Calculated properties

| compound | symmetry | case | functional | result |
|---|---|---|---|---|
| C34H16 | P2_1/c | (001) plane strained biaxially by -0.75% | HSE06+D3 | largest C–ligand distance in the first coordination shell 1.457 Å |
| V3PbC | Cmcm | at 4 gigapascals | r2SCAN | largest C–ligand distance in the first coordination shell 2.012 Å; dilatation ΔV/V -2.832 % |